crystal & symmetry & method & specific heat capacity at constant volume c$_V$ (T = 298 K) [J/g·K] \\
\hline
monoclinic Sc$_5$YN$_6$ & C2/m & r²SCAN & 0.580 \\
tetragonal ZnCdMg$_{30}$O$_{32}$ & P4/mmm & r²SCAN & 0.839 \\
calcioaravaipaite (AlPbCa$_2$F$_9$) & - & r²SCAN+rVV10 & 0.559 \\
tetragonal ZnRaAsF & P4/nmm & r²SCAN & 0.248 \\
monoclinic BiNa$_3$O$_4$ & P2/c & r²SCAN & 0.488 \\
monoclinic FePSe & P2$_1$/c & r²SCAN & 0.388 \\
monoclinic Zn$_2$BO$_4$H & P2$_1$ & r²SCAN & 0.606 \\
low-BaSi$_2$O$_5$ & - & r²SCAN & 0.481 \\
MgIn2TiO6 & R3 & r²SCAN & 0.481 \\
monoclinic Sn$_3$S$_4$ & C2/m & r²SCAN+rVV10 & 0.338 \\
rhombohedral KSn$_4$P$_3$O$_{12}$ & R3c & r²SCAN & 0.440 \\
monoclinic Y$_{15}$LuO$_{24}$ & C2 & r²SCAN & 0.425 \\
tetragonal MnCu$_2$SiTe$_4$ & I$\bar{4}$2m & r²SCAN+rVV10 & 0.262 \\
tetragonal Mn$_5$Sr$_5$O$_{13}$ & P4/m & r²SCAN+U & 0.504 \\
tetragonal ordered Sr$_{0.5}$Ca$_{0.5}$O & I4$_1$/amd & r²SCAN & 0.545 \\
monoclinic Ti$_2$Fr$_2$O$_5$ & C2/m & r²SCAN+U & 0.289 \\
triclinic V$_4$CrCoO$_{12}$ & P1 & r²SCAN+U & 0.646 \\
monoclinic NbBa$_2$Li$_3$N$_4$ & C2/c & r²SCAN & 0.445 \\
cubic V$_2$TiO$_4$ & Fd$\bar{3}$m & r²SCAN+U & 0.619 \\
CsRb2TlCl4 & P2/m & r²SCAN+rVV10 & 0.301 \\
rhombohedral EuOF & - & r²SCAN & 0.343 \\
hexagonal Gd$_3$WO$_9$B & P6$_3$ & r²SCAN & 0.314 \\
tetragonal Zn$_2$GeS$_4$ & I$\bar{4}$2m & r²SCAN & 0.469 \\
CaTiN2 & Pmmn & r²SCAN & 0.650 \\
cubic AlCoMnTa & F$\bar{4}$3m & r²SCAN & 0.273 \\
Cs3CoBr5 & I4/mcm & r²SCAN+U+rVV10 & 0.256 \\
CaW2O6 & C2/m & r²SCAN+U & 0.335 \\
Y3VO6 & Cmc21 & r²SCAN+U & 0.481 \\
orthorhombic Li$_4$GeO$_4$ & Cmcm & r²SCAN & 0.952 \\
orthorhombic perovskite CoTbO$_3$ & - & r²SCAN+U & 0.351 \\
Be2GeSiP4 & I-4 & r²SCAN & 0.629 \\
monoclinic CrGa$_2$InS$_6$ & C2/c & r²SCAN & 0.447 \\